First-principles data

crystal	method	remark	lattice component of the thermal conductivity at room temperature [W/(m·K)]
FeCoB amorphous alloy (atomic ratio Fe:Co:B = 43:32:25)	r²SCAN	a learned potential made the glass; this method failed its lab check	0.91